Calculated properties

Q: What does r2SCAN give for GeHNiSc in P4/nmm, no. 129?
A: The mass density is 6.03 g/cm3, the ΔE vs. competing phases is 19 meV atom⁻¹, the cohesive energy per atom is 4.39 eV atom⁻¹ and the DOS at E_F is 0.38 per eV per atom.